MgTe2O5 (Pbcn); r2SCAN; net magnetic moment 0.00 μB/formula unit
Hg₈Cd₇RhO₁₆ (No. 12); HSE06; net moment per formula unit 0.00 μB
ZrNb₂B₄ (No. 71); PBE; total magnetic moment 0.00 μB per formula unit
Pb₂SnCl₆ (No. 14); r2SCAN+rVV10; magnetic moment 0.00 μB per formula unit
Ge₄P₃H₇ (No. 146); r2SCAN; total spin moment per formula unit 0.00 μB
EuPbS₂ (No. 166); PBE (remark: another spin order may be lower); net moment 7.00 μB/formula unit
HfTe4Cl6 (P-1); rev-vdW-DF2; net magnetic moment per f.u. 0.00 μ_B
Ce₂BiAlO₆ (No. 123); PBE (remark: another spin order may be lower); magnetic moment per formula unit 2.40 μB
La₂RuAlO₆ (No. 87); PBE (remark: another spin order may be lower); net moment per formula unit 1.00 μB
Nb₃S₄ (No. 176); r2SCAN+rVV10; magnetic moment per formula unit 0.00 μB
WSi2As2P2 (R3m); rev-vdW-DF2; magnetic moment 0.00 μB per formula unit
Ag₂CdSiO₄ (No. 31); r2SCAN+rVV10; magnetic moment per formula unit 0.00 μB
TiTaNiGa5 (P4/mmm); vdW-DF (remark: another spin order may be lower); magnetic moment per formula unit 0.56 μB
AgScS₂ (No. 62); r2SCANh; magnetic moment per formula unit 0.00 μB
B2 CoAl; r2SCAN; total spin moment per formula unit 0.00 μB
Zr₃Fe₃B (No. 227); PBE (remark: another spin order may be lower); magnetic moment per formula unit 5.1 μB
KScSe₂ (No. 166); PBEsol; magnetic moment 0.00 μB/formula unit
cubic Fe₃O₄; HSE06; magnetic moment per formula unit 4.00 μB
Hf5Ir4Co (P4/mmm); BLYP (remark: not the ground state); magnetic moment per formula unit 1.44 μB
SrSnO (No. 123); r2SCAN; total spin moment 0.00 μB per formula unit
CaNpO₄ (No. 166); PBE; net magnetic moment 1.00 μB per formula unit
tetragonal SiS₂ (No. 122); HSE06+D3; net magnetic moment per f.u. 0.00 μ_B
PbMnTe2 (C2/m); PBE; magnetic moment per formula unit 0.00 μB
Ra₄CrSe₅ (No. 129); r2SCAN+rVV10 (remark: the magnetic order is undecided); total magnetic moment 4.0 μB per formula unit
Li₃AgBr₄ (No. 221); r2SCAN+rVV10; net moment 0.00 μB/formula unit
MnOF₂ (No. 140); r2SCAN+U; total magnetic moment 3.0 μB/formula unit
Ag₄MgBeSi₂Se₈ (No. 81); r2SCAN; magnetic moment per formula unit 0.00 μB
antiperovskite Y₃TlC; r2SCAN; net magnetic moment 0.00 μB/formula unit
Rb₃CrF₆ (No. 139); PBE (remark: another spin order may be lower); total magnetic moment 3.0 μB per formula unit
Be₂AsBr (No. 122); r2SCAN; total spin moment per formula unit 0.00 μB
SrNdMnRuO₆ (No. 4); r2SCAN+U (remark: 4f moments left out); total spin moment 2.0 μB/formula unit
Nb₂PS₁₀ (No. 18); r2SCAN+D4; magnetic moment 0.00 μB/formula unit